Calculations on Sr3Ca3As4P2 [#189] with r2SCAN and r2SCAN+rVV10 yield an electronic dielectric constant of 7.37, an ionic dielectric constant of 4.25, an optical refractive index of 2.71, an optical anisotropy Δn of 0.658, a below-bandgap Fresnel reflectance of 0.213 and an α_e of 53.6 Å³ per formula unit. Calculations on CaAl4O7 [Pmn21] with DFT (r2SCAN) yield an electronic dielectric constant of 2.62, an ionic dielectric constant of 6.10, an optical refractive index of 1.62, an optical anisotropy Δn of 0.020, a below-bandgap Fresnel reflectance of 0.056 and an α_e of 13.3 Å³ per formula unit. Measurements on CaAl4O7 (C2/c) find a refractive index of 1.64 (single crystal, approximate, 0.4% Nd). Measurements on CaAl4O7 (monoclinic, C2/c) find a size of the birefringence of 0.035 (single crystal, at 589 nm).